Computed values

Crystal, Symmetry, System, Functional, Result, experiment
In4PAs3, I-42m, -, AK13, calculated lowest direct band-gap energy E_dir 0.860 eV, -
Cs2KZrOH5, I4mm, +0.5% uniaxial strain along [100], GLLB-SC, calculated lowest direct band-gap energy E_dir 5.043 eV, -
Mg3Cd2Zn3O8, Cm, at 12 GPa, LDA, calculated lowest direct band-gap energy E_dir 0.548 eV, -
Ba3Ca2Bi2O2, P-4m2, -, vdW-DF3-opt2, calculated lowest direct band-gap energy E_dir 0.363 eV, -
ordered Hf0.8Zr0.2S2, C2/m, applied [010]–[001] shear of +4.5%, LDA, calculated lowest direct band-gap energy E_dir 0.831 eV, -
LuScAu2O6, P2/m, +4.5% biaxial strain in the (100) plane, HSE06, calculated lowest direct band-gap energy E_dir 1.587 eV; ΔE vs. the undeformed cell 58.31 meV/atom; mean in-plane stress (negative in compression) 14.38 GPa, -
Ca3BN3, P4/mmm, -, rSCAN, calculated lowest direct band-gap energy E_dir 0.842 eV, -
scheelite-type barium molybdate, -, "ε_[100] = -1.5%, uniaxial", HSE06, "calculated lowest direct band-gap energy E_dir 5.702 eV; directional harmonic mean hole mass ⟨1/m_h*⟩⁻¹ 3.228 mₑ; ΔE vs. the undeformed cell 0.730 meV/atom; σ (uniaxial, tension positive) -0.808 GPa", "unstrained BaMoO4 (scheelite, I41/a): optical gap 4.3 eV (powder, solid-state synthesis at 900 C, crystallite size 154 nm, UV-Vis absorption)"
LiBa4Nb3O12, Im-3m, -, evGW@r2SCAN, calculated lowest direct band-gap energy E_dir 4.817 eV; median optical transition energy 10.32 eV, -
SrBi2O4, C2/m, -, mTASK, calculated lowest direct band-gap energy E_dir 4.079 eV, -
BiAlO3, R3m, -, HSE06, calculated lowest direct band-gap energy E_dir 4.243 eV; directional harmonic mean hole mass ⟨1/m_h*⟩⁻¹ 1.331 mₑ; median optical transition energy 8.360 eV, -
Zn2SSe, P-4m2, -, DD-RSH-CAM, calculated lowest direct band-gap energy E_dir 3.417 eV, -
YCuOSe, P4/nmm, "(100) surface plane, 7.7 Å thin film", HSE06, calculated lowest direct band-gap energy E_dir 1.906 eV, "bulk YCuOSe (P4/nmm): optical gap 2.58 eV (polycrystal, bulk)"
Cs2PdH6, Fm-3m, at 3 gigapascals, DD-PBE0, calculated lowest direct band-gap energy E_dir 5.535 eV, -
CsY5S8, C2/m, -, MS-B86bl, calculated lowest direct band-gap energy E_dir 2.710 eV, -
CaAg2Se2, P-3m1, -, revM06, calculated lowest direct band-gap energy E_dir 3.098 eV, -
Ca3SiO5 (tricalcium silicate), I4/mcm, -, DD-PBE0, calculated lowest direct band-gap energy E_dir 6.899 eV, -
K2AuCuSe2, C2/m, -, r²SCAN, calculated lowest direct band-gap energy E_dir 1.692 eV, -
Ta2SnO6, C2/c, -1.5% biaxial strain in the (010) plane, HSE06, calculated lowest direct band-gap energy E_dir 3.060 eV; directional harmonic mean hole mass ⟨1/m_h*⟩⁻¹ 1.044 mₑ; ΔE vs. the undeformed cell 3.953 meV/atom; mean in-plane stress (negative in compression) -3.281 GPa, -
Y2SeH4, R-3m, -, HSE06, calculated lowest direct band-gap energy E_dir 2.228 eV; directional harmonic mean hole mass ⟨1/m_h*⟩⁻¹ 0.151 mₑ; G_VRH 63.09 GPa; Hill-averaged Young's modulus 152.2 GPa; stiffness matrix element C11 191.0 GPa; stiffness matrix element C12 46.61 GPa, -
GaAlB3N5, R3m, -0.75% isotropic strain within the (0001) plane, HSE06, calculated lowest direct band-gap energy E_dir 4.672 eV; ΔE vs. the undeformed cell 1.836 meV/atom; mean in-plane stress (negative in compression) -5.115 GPa, -
C12H12Sb2S2, P-1, at 3 GPa, rVV10, calculated lowest direct band-gap energy E_dir 1.243 eV, -
Mo3S3Se2Te, Cm, -, r2SCAN+D3(BJ), calculated lowest direct band-gap energy E_dir 1.395 eV, -
BaSrMgTe3, Cmcm, -, HSE06, calculated lowest direct band-gap energy E_dir 2.493 eV, -